First-principles data

Q: What does r²SCAN, against HSE06's band edges give for interstitial F in Ca3Mg9Al8Si12O48 (space group C2)?
A: The deepest defect level measured from the nearest band edge is 2.34 eV and the EA − EV is 2.34 eV.